First-principles data

TiNi9Zn2 (space group P4/mmm) | r2SCAN+SOC | μ_orb of Ti (spins ∥ c): -0.003 Bohr magnetons | local orbital moment on Ti for spin quantisation along the a axis: -0.003 Bohr magnetons
MnCrO3 (space group P-1) | r2SCAN+SOC | Mn orbital moment for magnetization along [−0.82 1 −0.48]: -0.020 Bohr magnetons | Cr orbital moment for magnetization along [−0.82 1 −0.48]: -0.024 Bohr magnetons
Pd6PtAg (space group P4/mmm) | r2SCAN+SOC | μ_orb of Ag (spins ∥ c): 0.005 Bohr magnetons | local orbital moment on Ag for spin quantisation along the a axis: 0.006 Bohr magnetons
MnPdZn2 (space group Fm-3m) | r2SCAN+SOC | local orbital moment on Mn for spin quantisation along the a axis: 0.007 Bohr magnetons | local orbital moment on Pd for spin quantisation along the a axis: 0.011 Bohr magnetons
NiPd2Cu (space group R-3m) | r2SCAN+SOC | μ_orb of Ni (spins ∥ c): 0.064 Bohr magnetons | μ_orb of Pd (spins ∥ c): 0.010 Bohr magnetons | μ_orb of Cu (spins ∥ c): 0.004 Bohr magnetons | local orbital moment on Ni for spin quantisation along the a axis: 0.065 Bohr magnetons | local orbital moment on Cu for spin quantisation along the a axis: 0.000 Bohr magnetons
Rb2CrBr2Cl2 (space group Cmce) | r2SCAN+SOC | μ_orb of Br (spins ∥ c): 0.002 Bohr magnetons | μ_orb of Br (spins ∥ b): 0.002 Bohr magnetons
Fe2CoNi5 (space group Pbam) | r2SCAN+SOC | local orbital moment on Co for spin quantisation along the a axis: 0.059 Bohr magnetons
TiMn3Ir2Al2 (space group P-4m2) | r2SCAN+SOC | local orbital moment on Ir for spin quantisation along the a axis: 0.019 Bohr magnetons
Ni2VS3 (space group P21/m) | r2SCAN+SOC | μ_orb of V (spins ∥ b): -0.006 Bohr magnetons
Ni5PdS8 (space group F-43m) | r2SCAN+SOC | local orbital moment on Pd for spin quantisation along the a axis: 0.018 Bohr magnetons
KCrF3 (space group P4/mmm) | r2SCAN+SOC | μ_orb of Cr (spins ∥ c): -0.036 Bohr magnetons
Ti6AuBi2 (space group P-62m) | r2SCAN+SOC | Au orbital moment for magnetization along [120]: 0.005 Bohr magnetons
Sr3Mn2NbO9 (space group P-3m1) | r2SCAN+SOC | Mn orbital moment for magnetization along [0.50 1 0.52]: -0.022 Bohr magnetons
Na2Ni2TiS4 (space group C2/m) | r2SCAN+SOC | μ_orb of Ni (spins ∥ b): 0.063 Bohr magnetons
C26H18Br2Cl2CuN4O6S2 (space group P-1) | r2SCAN+SOC | Cu orbital moment for magnetization along [0.39 −0.36 1]: 0.017 Bohr magnetons | Cu orbital moment for magnetization along [1 0.79 0]: 0.023 Bohr magnetons
CoTi2Te4 (space group C2/m) | r2SCAN+SOC | μ_orb of Co (spins ∥ b): 0.073 Bohr magnetons | μ_orb of Ti (spins ∥ b): -0.008 Bohr magnetons
TlAg3MnSe4 (space group P-43m) | r2SCAN+SOC | local orbital moment on Tl for spin quantisation along the a axis: 0.006 Bohr magnetons | local orbital moment on Ag for spin quantisation along the a axis: 0.006 Bohr magnetons | local orbital moment on Mn for spin quantisation along the a axis: 0.023 Bohr magnetons | local orbital moment on Se for spin quantisation along the a axis: 0.007 Bohr magnetons
ZrTiI6 (space group C2/m) | r2SCAN+SOC | μ_orb of Ti (spins ∥ b): 0.001 Bohr magnetons
CrCoNi2 (space group Pmmn) | r2SCAN+SOC | μ_orb of Co (spins ∥ c): 0.062 Bohr magnetons
Cs3PtO4 (space group I4/mmm) | r2SCAN+SOC | local orbital moment on O for spin quantisation along the a axis: 0.002 Bohr magnetons
RaYCuFeO5 (space group P4mm) | r2SCAN+SOC | μ_orb of Cu (spins ∥ c): 0.065 Bohr magnetons | μ_orb of Fe (spins ∥ c): 0.016 Bohr magnetons | local orbital moment on Cu for spin quantisation along the a axis: 0.019 Bohr magnetons | local orbital moment on Fe for spin quantisation along the a axis: 0.015 Bohr magnetons
Fe3Ni3Ir2 (space group Immm) | r2SCAN+SOC | local orbital moment on Ir for spin quantisation along the a axis: 0.021 Bohr magnetons
LaRh2O6 (space group P-31m) | r2SCAN+SOC | μ_orb of Rh (spins ∥ c): 0.049 Bohr magnetons | Rh orbital moment for magnetization along [1 −1 0]: 0.064 Bohr magnetons
TiNbCo2 (space group P4/mmm) | r2SCAN+SOC | μ_orb of Ti (spins ∥ c): -0.007 Bohr magnetons | μ_orb of Nb (spins ∥ c): -0.010 Bohr magnetons | μ_orb of Co (spins ∥ c): 0.049 Bohr magnetons | local orbital moment on Nb for spin quantisation along the a axis: -0.012 Bohr magnetons | local orbital moment on Co for spin quantisation along the a axis: 0.050 Bohr magnetons
Na4Rh3VS8 (space group R-3m) | r2SCAN+SOC | local orbital moment on Rh for spin quantisation along the a axis: -0.002 Bohr magnetons | local orbital moment on V for spin quantisation along the a axis: -0.040 Bohr magnetons
MgCrON (space group P4/mmm) | r2SCAN+SOC | μ_orb of Cr (spins ∥ c): -0.031 Bohr magnetons
Ti2V (space group P21/m) | r2SCAN+SOC | μ_orb of V (spins ∥ b): -0.020 Bohr magnetons
AgMn2Te4 (space group Fd-3m) | r2SCAN+SOC | local orbital moment on Mn for spin quantisation along the a axis: 0.041 Bohr magnetons | local orbital moment on Te for spin quantisation along the a axis: 0.021 Bohr magnetons
TaFeCoIn (space group F-43m) | r2SCAN+SOC | μ_orb of Fe (spins ∥ c): 0.058 Bohr magnetons | μ_orb of Co (spins ∥ c): 0.083 Bohr magnetons | local orbital moment on Fe for spin quantisation along the a axis: 0.058 Bohr magnetons | local orbital moment on Co for spin quantisation along the a axis: 0.080 Bohr magnetons
Fe4CoAl (space group P4/mmm) | r2SCAN+SOC | μ_orb of Co (spins ∥ c): 0.065 Bohr magnetons | local orbital moment on Co for spin quantisation along the a axis: 0.073 Bohr magnetons
NiCo2IrSe8 (space group P2/m) | r2SCAN+SOC | μ_orb of Ni (spins ∥ b): 0.067 Bohr magnetons | μ_orb of Co (spins ∥ b): 0.066 Bohr magnetons
V2NiPt8 (space group Immm) | r2SCAN+SOC | μ_orb of V (spins ∥ b): 0.007 Bohr magnetons